Simulation summary

At the SCAN level, ZrTiTe4 (C2/m) (remark: doubtful: it includes the strain energy of another functional's geometry) shows a formation energy of -0.9 eV per atom.
At the hybrid DFT (HSE06) level, a neutral aluminum antisite on the scandium site (site 1 of 3) in ordered Sc0.5Al0.5N (P4mm) (relative to the pure elements, supercell of 48 atoms) (remark: doubtful: it includes the strain energy of another functional's geometry) shows a formation energy of 1.2 eV.
At the r²SCAN+rVV10 level, cubic NaCl(110) on top of zircon-type HfSiO4(101) shows a work of separation of 0.997 J/m², a shortest distance across of 2.16 Å and an interface dipole of 0.469 eV.
According to DFT (r2SCAN), Nb6InSn (Amm2) has a bulk modulus of 160 GPa.
According to r²SCAN + spin-orbit coupling, C18H15ClN4O2 (P-1) has a valence spin splitting of 0.00 meV, a valence spin splitting coefficient α of 0.00 eV Å, a conduction spin splitting of 0.00 meV and a conduction spin splitting coefficient α of 0.00 eV Å.
At the r²SCAN+rVV10 level, Ba2IrSi (R3m) shows a states at the Fermi level of 0.84 per eV per atom.
At the DFT (r2SCAN) level, ScZr3Ti2 (P-62m) (remark: The state that began with all its spins parallel has lost its moments, and lies 25 meV per spin above this order in r2SCAN, which is far less than parallel spins do in the model. So its spins don't follow the model, and none of these values can be relied on) shows a mean spins with what they induce (Ti) of 0.76 μB.
At the r²SCAN with HSE06 band edges level, a nickel substitutional on zinc in LaZnPO (P4/nmm) (remark: further charges may be stable) shows an emission width at 300 K (hole capture at charge -1) of 0.28 eV.